Computed values

[r2SCAN meta-GGA] Li2BaAs2 in I4/mmm: volume per atom = 22 A^3/atom
[DFT (PBEsol)] TiV₂W in Immm, -2% biaxial strain parallel to (100): volume per atom = 14 A^3/atom
[r2SCAN meta-GGA] Li₃Ca₂PaSe₆ in C2/m: volume per atom = 24 A^3/atom
[r²SCAN+U] MgFeTi₄O₁₀ in Amm2: volume per atom = 12 A^3/atom
[r2SCAN meta-GGA] SrCo₃B₂ in P6/mmm: volume per atom = 11 A^3/atom
[PET-MAD-S 1.6 (machine-learned potential)] TaAsS in Immm: volume per atom = 18 A^3/atom
[PBEsol+D3(BJ)] GaBNAs in P6̄m2, at p = 0.5 GPa (remark: doubtful: it relaxed to a cell whose proportions differ from the given one's by over 8%): volume per atom = 15 A^3/atom
[HISS] tetragonal silver tetraiodocadmate in I4̄2m, -2.4% biaxial strain parallel to (100): volume per atom = 39 A^3/atom
[r2SCAN meta-GGA] Ag2AsS3 in Imm2: volume per atom = 23 A^3/atom
[r²SCAN+rVV10] KLiMg₂Br₆ in C2/c: volume per atom = 32 A^3/atom
[r2SCAN meta-GGA] V₂RhPt in P4/mmm: volume per atom = 14 A^3/atom
[r²SCAN+rVV10] SrCaCdBi₂ in Cmc2₁: volume per atom = 33 A^3/atom